First-principles data

formula, space group, theory, remark, energy released on O2 uptake [eV per molecule]
ScAsTe, "Pnma, No. 62", r²SCAN, the crystal is unstable, 9.26
BaSb2Te4, "I-42d, No. 122", HSEsol, the crystal is unstable, 6.81
NaZn2GaSe4, "I-42m, No. 121", r2SCAN+rVV10, the crystal is unstable, 5.32